DFT results

## La3Pd4Zn4 in Immm, no. 71, (001) facet, terminated by Pd over 2 Zn
r²SCAN results
surface energy σ: 1.08 J/m2

## Pt10SeS7 in P1
r²SCAN+rVV10 results
DOS near E_F (about ±0.4 eV): 0.289 states/eV per atom

## HgK4NiO4 in I41/amd, no. 141
r²SCAN+U results
highest magnetic moment on any atom: 1.35 Bohr magnetons
saturation magnetization: 0.00 T
energy gain of the FM state over the most stable alternative spin configuration: -1 meV per magnetic atom

## Au2Li5Tl in I4/mmm, no. 139
r²SCAN results
ε_1 at 633 nm: -23
imaginary part of the relative permittivity at 633 nm: 12